| Compound | Space group | System | Theory | Remark | Result |
|---|---|---|---|---|---|
| Sc2TiZn | P4/mmm | - | hybrid DFT (HSE06) | - | D(E) averaged from about 0.2 eV below to about 0.2 eV above EF 0.560 states/eV per atom; Fermi velocity averaged over the Fermi surface 3.359 10⁵ m/s |
| Ni3GaTe2 | P63/mmc | - | r²SCAN+rVV10 | - | magnetic moment 0.0 μB/atom |
| HfZr5Ru6 | Immm | - | DFT (r2SCAN) | - | bulk modulus B 194 GPa |
| ZnV2S4 | Ima2 | - | DFT (r2SCAN) | - | F_vib(50 K) 44 meV atom⁻¹; F_vib(100 K) 42 meV atom⁻¹; F_vib(200 K) 30 meV atom⁻¹; F_vib(298 K) 9 meV atom⁻¹; F_vib(600 K) -98 meV atom⁻¹; F_vib(1000 K) -298 meV atom⁻¹ |
| CsCaTiCl6 | C2 | - | r²SCAN+U+rVV10 | - | convex hull distance ΔE_hull 51 meV atom⁻¹; mass density 2.41 g cm⁻³ |
| Y2Sc3Si4 | P21/c | - | DFT (r2SCAN) | - | second-order elastic constant C11 168 GPa; second-order elastic constant C12 61.3 GPa; second-order elastic constant C13 53.9 GPa; second-order elastic constant C22 170 GPa; second-order elastic constant C23 48.3 GPa; second-order elastic constant C33 175 GPa |
| Lu3TlC | Pm-3m | electrons in the conduction band | HSE06 + SOC | - | maximum S²σ/τ at room temperature 8.2 ×10¹⁰ W/(m K² s); maximum S²σ/τ at 600 K 13 ×10¹⁰ W/(m K² s); maximum S²σ/τ at 900 K 21 ×10¹⁰ W/(m K² s) |
| amorphous Ta56Au35Ti9 | - | - | DFT (r2SCAN) | a learned potential made the glass; some cells are partly ordered; this method failed its lab check | total thermal conductivity λ at T = 600 K 9.11 W/m-K |
| CaPd2In7 | I4/mmm | - | DFT (r2SCAN) | - | Ca 3d contribution to N(EF) in states per eV per Ca atom 0.34; Pd 4d contribution to N(EF) in states per eV per Pd atom 0.13; In 5s contribution to N(EF) in states per eV per In atom 0.058; In 5p contribution to N(EF) in states per eV per In atom 0.28 |
| LaCu3Mn4O12 | Im-3 | - | hybrid DFT (HSE06) | - | largest absolute integrated magnetization in any Mn atomic sphere 2.93 μ_B; largest absolute integrated magnetization in any Cu atomic sphere 0.73 μ_B |
| C40 titanium disilicide | P6222 | biaxial ε∥ = -2%, (10-10) plane | hybrid DFT (HSE06) | - | D(E) averaged from about 0.2 eV below to about 0.2 eV above EF 0.303 states/eV per atom; elastic strain energy 15.29 meV atom⁻¹; half-trace of the in-plane stress tensor (compression negative) -9.270 GPa |
| PaU2S6 | Immm | - | DFT (r2SCAN) | - | magnetic moment 0.6 μB/atom |